DFT results

[HSE06+D3(BJ)] Pt3S3Te2Se in Cm: unit cell volume = 358.3 Å³, number of formula units Z = 2
[r2SCAN+U] FePt2SbO8 in P2: unit cell volume (Z = 1) = 130.0 Å³
[r2SCAN meta-GGA] OsAl2 intermetallic in Immm: conventional cell volume = 92.22 Å³, number of formula units Z = 2
[DFT (PBE)] HgS (mercury sulfide) in P63mc: cell volume V (8 atoms) = 216.6 Å³
[DFT (PBEsol)] MgZnSc3AlO8 in R3m: unit-cell volume (hexagonal axes) = 473.0 Å³, number of atoms in the cell = 42, volume per atom = 11.26 Å³
[MACE-MPA-0 (machine-learned potential)] Na4LiI5 (sodium lithium iodide) in R-3m: unit cell volume (hexagonal axes) = 1002 Å³, number of formula units Z = 3
[r2SCAN meta-GGA] glaserite-type K3ScV2O8: unit-cell volume (Z = 1) = 212.4 Å³
[vdW-DF-cx] ErBiW2O9 (erbium bismuth tungsten oxide) in Pnma: unit cell volume (Z = 4) = 703.6 Å³